Task: estimate the HSE06 result for N on O's site next to Ti on Hf's site in monoclinic HfO2 (space group P21/c) (remark: the host may rearrange around N_O(+3)).
Answer: pair binding energy (N_O^••• + Ti_Hf^× ⇌ (N_O-Ti_Hf)^•••, positive means attraction) 1.24 eV